{"formula": "ScFeSi", "sg": "P4/nmm", "xc": "GGA-PBEsol", "C33 [GPa]": 183.6, "C44 [GPa]": 46.37, "Hill-averaged Poisson ratio": 0.282, "longitudinal wave velocity of the polycrystalline aggregate [km/s]": 6.652, "vt (polycrystal) [km/s]": 3.668, "Debye temperature derived from elastic moduli [K]": 492.1}
{"formula": "orthorhombic Ca₂SnO₄(010) covered by rhombohedral YOF(0001)", "xc": "r2SCAN+rVV10", "W_sep [J/m²]": 0.99, "smallest cross-interface atomic separation [angstrom]": 2.24, "interface dipole Δ [eV]": 1.41}
{"formula": "γ-InSe", "sg": "R3m", "case": "P on Se's site, site 3a at 0 0 0.28, in the growth that favours it most", "xc": "r2SCAN+rVV10 with HSE06 band edges", "ΔHf (EF = E_VBM + Eg/2) [eV]": 0.95}
{"formula": "Ba₂ZnTcO₆", "sg": "Fm-3m", "xc": "r2SCAN meta-GGA", "density of states at the Fermi level [per eV per atom]": 0.44}